Q: What does r2SCAN give for VRh2 (Cmcm)?
A: The maximum atomic magnetic moment μ_max is 0.87 Bohr magnetons, the μ0M is 0.14 T, the absolute spin polarisation at the Fermi level is 11 % and the min(E_non-FM) − EFM is 11 meV per magnetic atom.

Q: What does r2SCAN shifted to the HSE06 gap give for InV6Se8 (P-1)?
A: The calculated E_onset − Eg is 0.14 eV, the direct optical absorption onset E_onset at 10 μm⁻¹ is 1.35 eV, the 589 nm absorption coefficient due to k-conserving transitions is 26 per μm and the theoretical maximum power conversion efficiency of a 0.5 μm thick solar cell from direct absorption is 25.5 %.

Task: estimate the HSE06 result for HfNI (R-3m).
Answer: calculated energy gap 1.8 eV

Task: estimate the evGW0@r2SCAN result for chalcopyrite ZnSiAs2 (I-42d).
Answer: calculated direct band gap 1.762 eV
Measurements on it find a smallest direct gap of 2.12 eV (chalcopyrite, 300 K, A transition, pseudodirect material).

Task: estimate the r2SCAN result for alpha-pentatantalum trisilicide(101) surface (half a layer of Ta termination above Si).
Answer: work function 4.2 eV

Task: estimate the r2SCAN result for CaYNi2Si4 (Amm2).
Answer: mean Ca Bader volume 12.6 Å³, mean Y Bader volume 14.8 Å³, mean Ni Bader volume 15.4 Å³ and mean Si Bader volume 18.3 Å³

Task: estimate the r2SCAN with HSE06 band edges result for a vacant Mg site in Mg2ZnO3 (P-3m1) (at the chemical potential limit most favorable to the defect).
Answer: defect formation energy at the valence band maximum (q = +2) 3.41 eV, defect formation energy at the valence band maximum (q = -1) 4.73 eV and defect formation energy at the valence band maximum (q = -2) 6.02 eV

Task: estimate the r2SCAN result for Cs3AgCa2F9 (C2/m).
Answer: E_above_hull 28 meV atom⁻¹, cohesive energy 4.29 eV atom⁻¹ and D_calc 4.61 g/cm^3

Task: estimate the r2SCAN+rVV10 result for Ge(100) covered by NbAs(001), fit 2.
Answer: shortest interatomic distance across the interface 2.58 Å

Task: estimate the r2SCAN result for Na4Ga3Ge3O12Br (P-43n).
Answer: second-order elastic constant C11 75.2 GPa, second-order elastic constant C12 47.2 GPa and second-order elastic constant C44 26.4 GPa

Q: What does r2SCAN with HSE06 band edges give for ScZn on Ga2AsP(001) (remark: this method failed its lab check)?
A: The Ec − EF at the interface is 0.83 eV and the EF − Ev at the interface is 0.97 eV.

Q: What does r2SCAN+rVV10 give for the (100) surface of NaInSb4 (F222)?
A: The surface ionization potential is 3.6 eV.

Task: estimate the r2SCAN result for stannite CZGS (I-42m).
Answer: percentage change in lattice constant a for a volume change of 1% 0.33 and Δc/c (%) per 1% ΔV/V 0.34

Task: estimate the LDA result for Hf substituting for Co in Heusler TiCo2Al (Fm-3m) (1 in 16).
Answer: electronic DOS in a window of about ±0.4 eV centered on the Fermi energy 0.848 states/eV per atom, spin polarization ratio near the Fermi energy 6.49 %, net spin magnetization integrated over the cell 5.175 Bohr magnetons and maximum site-projected spin moment 0.452 Bohr magnetons

Task: estimate the r2SCAN+rVV10 result for KLa3In2Te3 (P3m1).
Answer: D_calc 5.73 g/cm^3, formation energy with respect to competing phases 0 meV atom⁻¹, cohesive energy 4.35 eV atom⁻¹ and density of states at the Fermi level 0.26 per eV per atom

Q: What does r2SCAN+rVV10 with HSE06 band edges give for Al at the Ge position in low-temperature germanium(IV) sulfide (Fdd2) (Wyckoff position 8a at (0, 0, 0), chemical potentials most favourable to the defect)?
A: The defect formation energy with EF halfway between the VBM and CBM is 0.39 eV.